Simulation summary

r²SCAN run on germanium triphosphide in R3̄m finished: conventional cell volume (hexagonal axes, 24 atoms) = 436.3 Å³
PBE run on baddeleyite-type TiO2 in P21/c finished: conventional cell volume = 119.6 Å³, number of formula units Z = 4